Nb3GaC (space group Cmcm) | r²SCAN | magnetization M: 0.0 μB per atom
La2SbTe3 (space group P4/nmm) | r2SCAN+rVV10 | magnetization M: 0.0 μB per atom
K2AuBr2Cl2 (space group Fmmm) | r2SCAN+rVV10 | magnetization M: 0.0 μB per atom
chalcocyanite (cupric sulfate) | r²SCAN | magnetization M: 0.0 μB per atom
La2O (space group R-3m) | r²SCAN | magnetization M: 0.0 μB per atom
Rb2IrBrCl5 (space group I4mm) | r2SCAN+rVV10 | magnetization M: 0.1 μB per atom
Al9PbBi2Sb7Te (space group R3m) | r²SCAN | magnetization M: 0.0 μB per atom
YCr2C2 (space group Fddd) | r²SCAN | magnetization M: 0.0 μB per atom
Sr3Fe2TeO9 (space group P-3m1) | r2SCAN+U | magnetization M: 0.0 μB per atom
Ag6MnSe4 (space group I-42m) | r²SCAN | magnetization M: 0.0 μB per atom
AgInVF6 (space group F-43m) | SCAN | magnetization M: 0.1 μB per atom
gallium orthovanadate (space group P2/c) | r²SCAN | magnetization M: 0.0 μB per atom